Calculated properties

alpha-calcium fluoride, applied [110]–[001] shear of +2.25% by HSE06 hybrid DFT → calculated bandgap 9.31 eV; vs expt.: unstrained CaF2 (fluorite, Fm-3m): band gap = 12.0 eV
TlAuH2F8 [P-1] by r2SCAN+rVV10 → calculated bandgap 0.67 eV
tetragonal As1 In4 N2 P1 [I-4, no. 82], (001) plane strained biaxially by -1.5% by HSE06 hybrid DFT → calculated bandgap 0.49 eV
RbIrSe2 [R3m], on the lattice of KIrSe2 by HSE06 hybrid DFT → calculated bandgap 2.00 eV
orthorhombic Eu1 F4 H2 [Fddd, no. 70] by HSE06 hybrid DFT → calculated bandgap 3.17 eV
orthorhombic Ge1 Pt5 Zn2 [Pbam, no. 55] by r2SCAN meta-GGA → calculated bandgap 0.00 eV
tetragonal As4 Be1 Ge1 Mg1 Si1 [I-4, no. 82] by HSE03 → calculated bandgap 1.34 eV
C16H12N2O [P1] by HSE06 hybrid DFT → calculated bandgap 3.78 eV
(110)-oriented tetragonal Ba2 Zn1 surface [I4/mmm, no. 139], film thickness 5.7 Å by HSE06 hybrid DFT → calculated bandgap 0.00 eV
monoclinic Au2 La4 Pd5 [P2/m, no. 10] by r2SCAN meta-GGA → calculated bandgap 0.00 eV
cubic sodium antimonide [Fm-3m, no. 225], -1% uniaxial strain parallel to [001] by r2SCAN meta-GGA → calculated bandgap 1.19 eV; vs expt.: unstrained Na3Sb (α, P63/mmc): band gap = 1.1 eV
hexagonal Al1 Ni1 S7 Sm3 [P63, no. 173] by HSE06 hybrid DFT (remark: 4f levels left out) → calculated bandgap 2.91 eV
trigonal Cu1 Ir4 Ni1 [P3m1, no. 156] by SCAN → calculated bandgap 0.00 eV
cubic Ga1 Ir1 Ti1 Zn1 [F-43m, no. 216] by r2SCAN meta-GGA → calculated bandgap 0.42 eV
Li2CaPbCl6 [R3] by HSE06 hybrid DFT → calculated bandgap 5.28 eV
orthorhombic As1 La1 Te1 [Pnma, no. 62] by r2SCAN+D4 → calculated bandgap 0.23 eV